ZrGe3O8 (C222) by DFT (PBEsol) => unit cell volume 274.9 Å³, number of formula units Z 2
NaRbZnS₂ (P3m1, trigonal) by PET-OMat-S (machine-learned potential) => cell volume 134.9 Å³, number of formula units Z 1
Al₄AsN₃ (Pm3̄m, cubic) by DFT-LDA => conventional cell volume (Z = 1) 85.99 Å³, volume per atom 10.75 Å³
ZrNb₂Al₂ (P4/mbm, tetragonal) by r2SCAN meta-GGA => unit cell volume (10 atoms) 181.0 Å³
Y₂Tc (I4/mcm, tetragonal) by DFT (PBE) => unit-cell volume (Z = 4) 298.2 Å³
NiAs-type AlP (P6₃/mmc, hexagonal) by PET-OMAD-S (machine-learned potential) => unit-cell volume 63.56 Å³, number of formula units Z 2, volume per atom 15.89 Å³
fluorite-type PtSn₂ by DFT (PBEsol) => cell volume (12 atoms) 269.3 Å³
Pb₂ZrSnO₆ (R3m, rhombohedral) by SevenNet-l3i5 (machine-learned potential) => unit cell volume (hexagonal axes, 30 atoms) 444.6 Å³
D022 VNi3 (I4/mmm) by r2SCAN meta-GGA => unit cell volume (Z = 2) 87.04 Å³, volume per atom 10.88 Å³
Cu2O(SO4) (Fddd) by r2SCAN meta-GGA => conventional cell volume (Z = 8) 712.3 Å³
Ba₆BiP₃ (P2₁/m, monoclinic) by HSE06 hybrid DFT => volume of the unit cell (Z = 2) 813.8 Å³
NaS₂F₂ (C2/m, monoclinic) by HSE06 hybrid DFT => unit cell volume (Z = 2) 172.5 Å³
V5Cr3 (P4/mmm) by DFT (PBEsol) => cell volume V (8 atoms) 97.29 Å³
LaLuSe₃ (Cmcm, orthorhombic) by r²SCAN+rVV10 => volume of the conventional unit cell 527.4 Å³, number of atoms in the cell 20
L12 Pd₃Fe (Pm3̄m, cubic) by r2SCAN meta-GGA => volume of the unit cell 57.66 Å³, number of atoms in the cell 4
VRuNiGa (I4̄m2, tetragonal) by r2SCAN meta-GGA => volume of the conventional unit cell (8 atoms) 101.3 Å³
BaYAuTe3 (Cmcm) by r2SCAN meta-GGA => unit cell volume (24 atoms) 776.6 Å³
KInSe₂ (C2/c, monoclinic) by BEEF-vdW => unit-cell volume 2177 Å³, number of formula units Z 16, volume per atom 34.01 Å³
Rh₄GeAs₃ (Pm, monoclinic) by r2SCAN meta-GGA => unit-cell volume 123.5 Å³, number of formula units Z 1, volume per atom 15.44 Å³
NdTeCl (P4/nmm) by r²SCAN+rVV10 => unit cell volume 162.4 Å³, number of atoms in the cell 6, volume per atom 27.06 Å³
RhTl (P6₃/mmc, hexagonal) by r2SCAN meta-GGA => unit-cell volume 83.80 Å³, number of formula units Z 2
Re2RuOs2 (Ama2) by r2SCAN meta-GGA => cell volume V (Z = 4) 283.0 Å³
K₂NiCl₅ (I4mm, tetragonal) by r²SCAN+U+rVV10 => cell volume V (Z = 2) 422.6 Å³
SnO₂ (C2/m, monoclinic) by WC => volume of the conventional unit cell (Z = 6) 236.7 Å³
RhCo6Ni (P4/mmm) by DFT (PBEsol) => conventional cell volume 86.75 Å³, number of formula units Z 1
Sc₂VS₄Cl₂ (I4/mmm, tetragonal) by DFT (PBE) => volume of the unit cell (18 atoms) 514.6 Å³, volume per atom 28.59 Å³
Mg₃Pd₂AuGa₃ (P6̄2m, hexagonal) by r2SCAN meta-GGA => volume of the unit cell (9 atoms) 151.0 Å³
alpha-SnO by optB88-vdW => unit cell volume 78.34 Å³, number of formula units Z 2
ZnCrRhO₄ (Imma, orthorhombic) by r²SCAN+U => conventional cell volume 298.5 Å³, number of atoms in the cell 28, volume per atom 10.66 Å³
K₂HgTe (Fm3̄m, cubic) by rMS-RPBEl => unit cell volume (16 atoms) 639.0 Å³
IrRhSn₄ (P4/mmm, tetragonal) by DFT (PBEsol) => unit cell volume 127.0 Å³, number of atoms in the cell 6, volume per atom 21.16 Å³
RhAgCd₂H₂ (P4/mmm, tetragonal) by r2SCAN meta-GGA => cell volume V 78.12 Å³, number of atoms in the cell 6, volume per atom 13.02 Å³